DFT results

Calculations on CaTi11O20 (P-1) with r²SCAN+U yield an electron effective mass mn* (density of states) of 6.5 m_0, an effective density of states in the conduction band at 300 K of 4.2e+20 cm⁻³, a separation between the lowest conduction band and the next one of the same spin of 0.01 eV, a mh* (DOS) of 12 m_0, a valence band effective density of states Nv at 300 K of 1e+21 cm⁻³ and a ΔE to next VB (same spin) of 0.08 eV.

With r²SCAN+rVV10, we obtain for rhombohedral YTlSe₂ (R-3m) an electron effective mass mn* (density of states) of 3.5 m_0, an effective density of states in the conduction band at 300 K of 1.6e+20 cm⁻³, a gap to the next-higher conduction band of 0.00 eV, a hole eff. mass of 0.29 m_0, a mh* (DOS) of 0.31 m_0 and a valence band effective density of states Nv at 300 K of 4.3e+18 cm⁻³.